Computed values

CdCeCsSe<sub>3</sub> in Cmcm, at 300 K by r2SCAN+rVV10 -> median free path (heat carriers) 11 nm, median speed (heat carriers) 1.3 km/s, median lifetime (heat carriers) 9.4 ps
AlTaO4 in Pbcn, at 600 K by DFT-r2SCAN -> median free path (heat carriers) 15 nm, median speed (heat carriers) 3.3 km/s, median lifetime (heat carriers) 4.4 ps
Sm<sub>4</sub>N<sub>2</sub>S<sub>3</sub> in C2/m, at 300 K by DFT-r2SCAN -> median free path (heat carriers) 49 nm, median speed (heat carriers) 2.4 km/s, median lifetime (heat carriers) 20 ps
GaIrTiMg in F-43m, at 600 K by DFT-r2SCAN -> median free path (heat carriers) 12 nm, median speed (heat carriers) 2.5 km/s, median lifetime (heat carriers) 4.8 ps
Ti<sub>3</sub>Bi<sub>4</sub>O<sub>12</sub> in Cc, at 300 K by DFT-r2SCAN -> median free path (heat carriers) 0.69 nm, median speed (heat carriers) 1.4 km/s, median lifetime (heat carriers) 0.74 ps
MgS2 in Pa-3, at 300 K by DFT-r2SCAN -> median free path (heat carriers) 34 nm, median speed (heat carriers) 3.3 km/s, median lifetime (heat carriers) 9.8 ps
Mn<sub>2</sub>Sr<sub>2</sub>BaSi<sub>4</sub>O<sub>14</sub> in C2, at 600 K by r2SCAN+U -> median free path (heat carriers) 16 nm, median speed (heat carriers) 3.1 km/s, median lifetime (heat carriers) 4.3 ps
PtNa<sub>2</sub>O<sub>3</sub> in Fddd, at 600 K by DFT-r2SCAN -> median free path (heat carriers) 30 nm, median speed (heat carriers) 2.8 km/s, median lifetime (heat carriers) 10 ps
IrPdCaO<sub>6</sub> in P-31c, at 600 K by DFT-r2SCAN -> median free path (heat carriers) 16 nm, median speed (heat carriers) 2.6 km/s, median lifetime (heat carriers) 5.7 ps
Zr2MoO6 in P-1, at 300 K by r2SCAN+U -> median free path (heat carriers) 52 nm, median speed (heat carriers) 4.2 km/s, median lifetime (heat carriers) 11 ps
SnZnSbAs in Cc, at 300 K by r2SCAN+rVV10 -> median free path (heat carriers) 230 nm, median speed (heat carriers) 2.1 km/s, median lifetime (heat carriers) 98 ps
TiW7 in Im-3m, at 600 K by DFT-r2SCAN -> median free path (heat carriers) 75 nm, median speed (heat carriers) 2.7 km/s, median lifetime (heat carriers) 27 ps
tetragonal YSF, at 600 K by DFT-r2SCAN -> median free path (heat carriers) 5.5 nm, median speed (heat carriers) 3.3 km/s, median lifetime (heat carriers) 1.6 ps
monoclinic Li$_2$MnSnS$_4$ in Pc, at 300 kelvin by DFT-r2SCAN -> median free path (heat carriers) 96 nm, median speed (heat carriers) 2.1 km/s, median lifetime (heat carriers) 40 ps
ordered In<sub>0.5</sub>Ga<sub>0.5</sub>N in I-42d, at 600 K by DFT-r2SCAN -> median free path (heat carriers) 81 nm, median speed (heat carriers) 3.3 km/s, median lifetime (heat carriers) 25 ps
InAgS<sub>2</sub> in R-3m, at 300 K by DFT-r2SCAN -> median free path (heat carriers) 16 nm, median speed (heat carriers) 2.3 km/s, median lifetime (heat carriers) 6.5 ps
beta-MgCl<sub>2</sub>, at 600 K by r2SCAN+rVV10 -> median free path (heat carriers) 7.1 nm, median speed (heat carriers) 3.2 km/s, median lifetime (heat carriers) 2.0 ps
HfPdSr<sub>2</sub>O<sub>6</sub> in P2<sub>1</sub>/c, at 600 K by DFT-r2SCAN -> median free path (heat carriers) 7.7 nm, median speed (heat carriers) 2.9 km/s, median lifetime (heat carriers) 2.5 ps
HfP2S6 in P42/m, at 300 K by DFT-r2SCAN -> median free path (heat carriers) 44 nm, median speed (heat carriers) 2.2 km/s, median lifetime (heat carriers) 19 ps
SnCaBaSb<sub>2</sub> in Cmc2<sub>1</sub>, at 300 K by r2SCAN+rVV10 -> median free path (heat carriers) 14 nm, median speed (heat carriers) 1.5 km/s, median lifetime (heat carriers) 8.4 ps
ScAgBaSe<sub>3</sub> in Cmcm, at 300 K by r2SCAN+rVV10 -> median free path (heat carriers) 16 nm, median speed (heat carriers) 2.0 km/s, median lifetime (heat carriers) 8.0 ps
CuGdBaTe<sub>3</sub> in Cmcm, at 600 K by r2SCAN+rVV10 -> median free path (heat carriers) 7.7 nm, median speed (heat carriers) 1.6 km/s, median lifetime (heat carriers) 4.9 ps
Ba2GeP2 in P21/c, at 600 K by r2SCAN+rVV10 -> median free path (heat carriers) 20 nm, median speed (heat carriers) 2.2 km/s, median lifetime (heat carriers) 8.1 ps
MgLa<sub>2</sub>SiO<sub>6</sub> in R-3, at 300 K by DFT-r2SCAN -> median free path (heat carriers) 4.6 nm, median speed (heat carriers) 3.0 km/s, median lifetime (heat carriers) 2.4 ps
Ca<sub>8</sub>P<sub>5</sub>Cl in I-4, at 300 K by DFT-r2SCAN -> median free path (heat carriers) 11 nm, median speed (heat carriers) 2.9 km/s, median lifetime (heat carriers) 3.4 ps
SnAu<sub>2</sub>BaSe<sub>3</sub>S in P1, at 300 K by r2SCAN+rVV10 -> median free path (heat carriers) 12 nm, median speed (heat carriers) 1.1 km/s, median lifetime (heat carriers) 11 ps
IrFeMgO<sub>6</sub> in P-31c, at 300 K by r2SCAN+U -> median free path (heat carriers) 38 nm, median speed (heat carriers) 3.1 km/s, median lifetime (heat carriers) 10 ps
TaCrMn<sub>2</sub>O<sub>6</sub> in R3, at 600 K by r2SCAN+U -> median free path (heat carriers) 30 nm, median speed (heat carriers) 3.3 km/s, median lifetime (heat carriers) 7.1 ps
Cr4GeTe8 in F-43m, at 600 K by r2SCAN+rVV10 -> median free path (heat carriers) 35 nm, median speed (heat carriers) 1.6 km/s, median lifetime (heat carriers) 20 ps
SnHfCa<sub>2</sub>N<sub>4</sub> in P2/m, at 300 K by DFT-r2SCAN -> median free path (heat carriers) 24 nm, median speed (heat carriers) 3.5 km/s, median lifetime (heat carriers) 7.1 ps
β-MnSe, at 300 K by DFT-r2SCAN -> median free path (heat carriers) 170 nm, median speed (heat carriers) 2.0 km/s, median lifetime (heat carriers) 77 ps
Na2Te in Fm-3m, at 300 K by r2SCAN+rVV10 -> median free path (heat carriers) 33 nm, median speed (heat carriers) 1.9 km/s, median lifetime (heat carriers) 18 ps